Computed values

| compound | symmetry | method | highest zero-field quadrupole resonance frequency of the Cl nuclei [MHz] |
|---|---|---|---|
| InCuRb₂Cl₆ | Fm3̄m | r2SCAN+rVV10 | 14.1 |